Simulation summary

According to r2SCAN meta-GGA, palladium antimonide (PdSb2) in No. 205 has a ⟨σ_abs⟩/V over the 700–1350 nm band for a small sphere in H₂O of 2.7 μm² per μm³ and a ⟨σ_abs⟩/V over the 400–700 nm band for a small sphere in H₂O of 9.4 μm² per μm³.